{"compound": "SrNiAuCd", "space_group": "R3m", "system": "(11-20)-plane biaxial strain: +1.5%", "method": "PBEsol", "DOS within ~0.2 eV of EF [states/eV per atom]": 0.479, "average Fermi velocity [10⁵ m/s]": 5.270, "energy relative to the unstrained structure [meV per atom]": 2.036, "average of the two in-plane principal stresses (tension taken as positive) [GPa]": 0.997}
{"compound": "Na2Mg(CO3)2", "space_group": "R-3", "system": "holes", "method": "r2SCAN with spin–orbit coupling", "remark": "The holes are so heavy that they may hop rather than move in bands, which the calculation assumes", "S at carrier concentration 1e+18 cm⁻³ and T = 600 K [μV/K]": 864, "S at carrier concentration 1e+19 cm⁻³ and T = 600 K [μV/K]": 666, "S at carrier concentration 1e+20 cm⁻³ and T = 600 K [μV/K]": 468, "S at carrier concentration 1e+21 cm⁻³ and T = 600 K [μV/K]": 268}
{"compound": "Al0.9375In0.0625P/In0.375Al0.25Ga0.375P interface, pseudomorphic on AlP0.875Sb0.125(001)", "method": "HSE06 with spin–orbit coupling", "conduction band offset ΔEc (positive if lower in Al0.9375In0.0625P) [eV]": 0.425, "valence band offset ΔEv (positive if lower in In0.375Al0.25Ga0.375P) [eV]": -0.392, "computed bandgap of Al0.9375In0.0625P [eV]": 2.117, "computed bandgap of In0.375Al0.25Ga0.375P [eV]": 2.150}
{"compound": "NbFe4Al", "space_group": "F-43m", "method": "r2SCAN", "Drude plasma frequency [eV]": 3.10, "root-mean-square Fermi velocity [×10⁵ m/s]": 3.14, "resistivity–mean free path product (ρλ) [×10⁻¹⁶ Ω m²]": 17.3, "spin polarisation of the current [%]": 8}
{"compound": "LuGaSe2", "space_group": "R-3m", "method": "r2SCAN+rVV10", "dNN(Lu–Se) [Å]": 2.81, "dNN(Ga–Se) [Å]": 3.06}
{"compound": "FeRhPd2", "space_group": "P4/mmm", "method": "PBEsol", "average volume per atom [A^3/atom]": 13.7}
{"compound": "RuPd3Ge2Si2", "space_group": "P4mm", "system": "+1.5% biaxial strain in the (001) plane, other dimensions held", "method": "PBEsol+DMFT", "largest persistent d-electron local moment in the paramagnet [μB]": 0.386, "largest instantaneous d-shell magnetic moment [μB]": 1.476, "quasiparticle mass enhancement": 1.607}
{"compound": "PbBi6O4(PO4)4", "space_group": "P-1", "system": "mobile holes (h⁺)", "method": "r2SCAN with spin–orbit coupling", "maximum S²σ/τ at 300 K [×10¹⁰ W/(m K² s)]": 5.8, "maximum S²σ/τ at 600 K [×10¹⁰ W/(m K² s)]": 8.1, "maximum S²σ/τ at 900 K [×10¹⁰ W/(m K² s)]": 9.0}
{"compound": "TiAl(101)/Cr2AlC(0001) interface", "method": "r2SCAN+rVV10", "work of interfacial separation [J/m^2]": 5.38, "shortest interatomic distance across the interface [Å]": 2.65, "work function of TiAl minus that of Cr2AlC [eV]": -0.30}
{"compound": "In2GaP2As", "space_group": "I-4m2", "system": "(100)-oriented surface, 4.1 Å thick film", "method": "MVS", "surface electron affinity [eV]": 3.56}
{"compound": "CaPt3P", "space_group": "I4mm", "system": "(100)-oriented surface, 8.0 Å thick film", "experiment": "bulk CaPt3P (antiperovskite-based tetragonal, P4/nmm): band gap 0 eV (a metal, no gap)", "method": "PBEsol", "computed band-gap energy [eV]": 0.00}
{"compound": "WIr", "space_group": "P4/mmm", "method": "r2SCAN", "reflectance trough wavelength [nm]": 560, "dip reflectance [%]": 54}
{"compound": "MgTi2O5", "space_group": "Cmc21", "system": "mobile holes (h⁺)", "method": "r2SCAN with spin–orbit coupling", "maximum S²σ/τ at 300 K [×10¹⁰ W/(m K² s)]": 16, "maximum S²σ/τ at 600 K [×10¹⁰ W/(m K² s)]": 32, "maximum S²σ/τ at 900 K [×10¹⁰ W/(m K² s)]": 38}
{"compound": "TiP2S6", "space_group": "Fdd2", "method": "r2SCAN", "remark": "signs depend on the cell's orientation", "SHG tensor component d33 [pm/V]": 47.5, "SHG tensor component d32 [pm/V]": -41.5, "SHG tensor component d31 [pm/V]": -6.68}
{"compound": "Sc4In3Sn", "space_group": "Pmma", "system": "119Sn Mössbauer parameters", "method": "r2SCAN", "Sn isomer shift relative to CaSnO3 or SnO2 [mm/s]": 1.85, "ΔEQ(Sn) [mm/s]": 1.49, "EFG tensor eigenvalue Vzz for Sn [×10²¹ V/m²]": -17.3, "EFG asymmetry parameter η at the Sn site": 0.50}
{"compound": "Y(CN2)F", "space_group": "P21/m", "system": "O_F defect, Δμ from equilibrium with the host's decomposition products", "method": "r2SCAN with HSE06 band edges", "remark": "further charges may be stable", "formation energy (EF = Eg/2) [eV]": 1.53}